Computed values

BaAg2S2 (I4/mmm)
functional: DFT-r2SCAN
formation energy relative to the convex hull: 44 meV per atom
E_coh per atom: 3.77 eV atom⁻¹
ρ: 6.09 g/cm^3

ordered KTe0.5Se1.5 (P21/c, monoclinic)
functional: r²SCAN+rVV10
formation energy relative to the convex hull: 8 meV per atom
E_coh per atom: 2.91 eV atom⁻¹
ρ: 3.55 g/cm^3
DFT+SOC formation energy: -0.826 eV atom⁻¹

AcFe3(BO3)4 (R32, rhombohedral)
functional: r²SCAN+U
formation energy relative to the convex hull: 29 meV per atom
ρ: 4.97 g/cm^3
DFT+SOC formation energy: -2.493 eV atom⁻¹

NpBr3·6H2O (P2/c, monoclinic)
functional: r²SCAN+rVV10
formation energy relative to the convex hull: 0.0 meV per atom
E_coh per atom: 3.74 eV atom⁻¹
ρ: 3.55 g/cm^3
DFT+SOC formation energy: -1.249 eV atom⁻¹

Li3Y3TiTe8 (R-3m, rhombohedral)
functional: r²SCAN+rVV10
formation energy relative to the convex hull: 44 meV per atom
E_coh per atom: 4.20 eV atom⁻¹
ρ: 5.15 g/cm^3
DFT+SOC formation energy: -1.340 eV atom⁻¹

Rb2TcI5Br (I4mm, tetragonal)
functional: r²SCAN+rVV10
formation energy relative to the convex hull: 6 meV per atom
E_coh per atom: 2.88 eV atom⁻¹
ρ: 4.73 g/cm^3
DFT+SOC formation energy: -0.978 eV atom⁻¹

NiNpMoO6 (P-31c, trigonal)
functional: r²SCAN+U
formation energy relative to the convex hull: 125 meV per atom
ρ: 7.74 g/cm^3
DFT+SOC formation energy: -2.329 eV atom⁻¹

PbYCuO3 (Cmcm, orthorhombic)
functional: DFT-r2SCAN
formation energy relative to the convex hull: 66 meV per atom
E_coh per atom: 5.32 eV atom⁻¹
ρ: 6.98 g/cm^3
DFT+SOC formation energy: -2.048 eV atom⁻¹

Li2MnRhO6 (C2, monoclinic)
functional: DFT-r2SCAN
formation energy relative to the convex hull: 162 meV per atom
E_coh per atom: 4.37 eV atom⁻¹
ρ: 4.34 g/cm^3

Rb3Bi2ZrTe6 (C2/m, monoclinic)
functional: r²SCAN+rVV10
formation energy relative to the convex hull: 45 meV per atom
E_coh per atom: 3.24 eV atom⁻¹
ρ: 5.73 g/cm^3

Ce(IO3)3 (P21/c, monoclinic)
functional: DFT-r2SCAN
formation energy relative to the convex hull: 19 meV per atom
E_coh per atom: 3.61 eV atom⁻¹
ρ: 5.38 g/cm^3
DFT+SOC formation energy: -1.029 eV atom⁻¹
expt.: Ce(IO3)3 (phase not stated): density 5.35 g/cm³ (calculated X-ray density), formation enthalpy -332 kcal/mol (298 K)

Ba6BiAs2P (P21/c)
functional: r²SCAN+rVV10
formation energy relative to the convex hull: 106 meV per atom
E_coh per atom: 3.74 eV atom⁻¹
ρ: 4.70 g/cm^3
DFT+SOC formation energy: -1.184 eV atom⁻¹

Cs2KCeCl6 (Fm-3m, cubic)
functional: r²SCAN+U
formation energy relative to the convex hull: 21 meV per atom
ρ: 2.93 g/cm^3

K2BaNpF8 (I-4m2, tetragonal)
functional: r²SCAN+U
formation energy relative to the convex hull: 3 meV per atom
ρ: 4.77 g/cm^3

Ag3In3SnS8 (R-3m)
functional: DFT-r2SCAN
formation energy relative to the convex hull: 35 meV per atom
E_coh per atom: 3.38 eV atom⁻¹
ρ: 5.47 g/cm^3
DFT+SOC formation energy: -0.531 eV atom⁻¹

K6H2Cl3F (C2/m, monoclinic)
functional: r²SCAN+rVV10
formation energy relative to the convex hull: 26 meV per atom
E_coh per atom: 2.97 eV atom⁻¹
ρ: 1.97 g/cm^3